| Formula | Symmetry | System | Functional | Result |
|---|---|---|---|---|
| galenobismutite (PbBi<sub>2</sub>S<sub>4</sub>) | - | - | DFT (r2SCAN) | electron effective mass 0.53 m_e |
| BaGe<sub>2</sub>S<sub>5</sub> | P31m, No. 157 | - | r2SCANh | net spin moment 0.00 Bohr magnetons per atom |
| Cs2IBr | Fm-3m | -0.8% biaxial strain in the (001) plane | DFT (PBEsol) | static k value 8.3 |
| orthorhombic CaGe<sub>2</sub>O<sub>5</sub> | - | - | DFT (r2SCAN) | electron DOS mass 0.33 m_e; m*<sub>e</sub> along the lightest axis 0.32 m_e; maximum directional electron effective mass 0.37 m_e; energy separation to the next conduction band at the CBM 2.18 eV; DOS effective mass m<sub>d</sub>* for holes 13.25 m_e; hole effective mass in the lightest direction 4.32 m_e |
| AlB2-type ScB<sub>2</sub> | - | -1.6% equibiaxial strain in (10-10) | CHGNet 0.3.0 (machine-learned potential) | lowest zone-center optical phonon frequency (negative if imaginary) 299.0 cm⁻¹ |
| Ge<sub>3</sub>N<sub>4</sub> | I-43d, No. 220 | neutral Ge monovacancy, supercell size: 28 atoms | hybrid DFT (HSE06) | computed highest occupied to lowest unoccupied eigenvalue gap 1.550 eV; net spin magnetic moment per cell 4 μ_B; largest on-site spin moment 0.576 μ_B |
| Cu2STe | P4mm | sheet, 2 layers | PBE+D3(BJ) | energy of cleavage 0.87 J m-2 |
| Rb<sub>3</sub>BN<sub>2</sub> | I4/mmm, No. 139 | - | hybrid DFT (HSE06) | computed bandgap energy 2.19 eV |